Computed values

Cs1 Mg1 N3 O6 (R3); GGA-PBEsol; cell volume V (hexagonal axes, Z = 3) 443.7 Å³
MnCrO4 (C2/m); r2SCAN+rVV10; unit cell volume (12 atoms) 124.2 Å³; volume per atom 10.35 Å³
CoPSe (Pmn21); vdW-DF2; conventional cell volume 100.9 Å³; number of formula units Z 2; volume per atom 16.81 Å³
Al7 Cu1 (Cmmm); EAM (force field); unit cell volume (Z = 2) 256.7 Å³
K6Mg3As4S13 (R3c); HSE; volume of the unit cell (hexagonal axes) 4430 Å³; number of atoms in the cell 156
As2 K1 Mg2 (I4/mmm); r²SCAN; unit-cell volume 249.3 Å³; number of formula units Z 2
Ir1 Ru6 (R3̄m); r2SCAN+rVV10; volume of the conventional unit cell (hexagonal axes, 21 atoms) 284.3 Å³
Nb4 P8 Pd3 (P4̄m2); PET-OMat-S (machine-learned potential); cell volume V (15 atoms) 232.0 Å³
strontium trisulfide (SrS₃) (Aea2); vdW-DF3-opt2; unit-cell volume (Z = 4) 388.6 Å³; volume per atom 24.29 Å³
barium cuprate (BaCuO₂) (Cmcm); GGA-PBEsol; cell volume V 257.4 Å³; number of atoms in the cell 16; volume per atom 16.09 Å³
Ge2 Sb1 V1 (P3m1); r2SCAN+D3(BJ); volume of the unit cell 270.6 Å³; number of formula units Z 3
Al2 C1 S1 (I4̄2d); GGA-PBEsol; unit cell volume (Z = 4) 243.0 Å³